First-principles data

Compound & Space group & System & Theory & Result \\
\hline
LiNO3·3H2O & Cmcm & (001) surface, ending in half a plane of Li over O & r2SCAN+rVV10 & outward displacement of the outermost Li atoms relative to the slab centre -0.31 Å \\
Y-Co-In compound Y$_{2}$Co$_{2}$In & Cmmm & (001) surface plane, outermost layer half a layer of Y, subsurface Co$_{2}$In & r2SCAN & outward displacement of the outermost Y atoms relative to the slab centre -0.29 Å \\